First-principles data

r2SCAN gives V2CSb [P63/mmc, no. 194] a mean Bader atomic volume of vanadium of 9.5 Å³, a mean Bader atomic volume of carbon of 11.9 Å³ and a mean Bader atomic volume of antimony of 23.6 Å³.

r2SCAN+rVV10 gives C13H9FO3 [P-1] a carbon 2p occupation number per atom of 2.7, a barycentre of the filled part of the C 2p band referenced to the valence band edge E_v of -5.00 eV, a hydrogen 1s occupation number per atom of 0.7, a barycentre of the filled part of the H 1s band referenced to the valence band edge E_v of -6.15 eV, an oxygen 2p occupation number per atom of 4.6 and a barycentre of the filled part of the O 2p band referenced to the valence band edge E_v of -4.59 eV.